Calculated properties

crystal, symmetry, theory, result
sarcopside Fe3(PO4)2, P21/c, r2SCAN+U, cell volume 303.7 Å³; number of formula units Z 2; volume per atom 11.68 Å³
Sr2AgAu3Al6, P-6m2, DFT-PBEsol, unit-cell volume (12 atoms) 235.6 Å³
Pd2AuZn, Fm-3m, DFT-r2SCAN, unit cell volume (16 atoms) 244.5 Å³
ZrCuZn2, F-43m, DFT-r2SCAN, unit cell volume (16 atoms) 243.2 Å³; volume per atom 15.20 Å³
RbTlGeI4, I4mm, r2SCAN+rVV10, unit-cell volume 589.1 Å³; number of atoms in the cell 14
CaInTe2, P4/mmm, r2SCAN+rVV10, volume of the unit cell (Z = 1) 124.4 Å³
Sn, Pm-3m, optB86b-vdW, unit cell volume 28.72 Å³; number of atoms in the cell 1; volume per atom 28.72 Å³
Sc2InS, P63/mmc, SevenNet-l3i5 (machine-learned potential), conventional cell volume (8 atoms) 165.3 Å³; volume per atom 20.66 Å³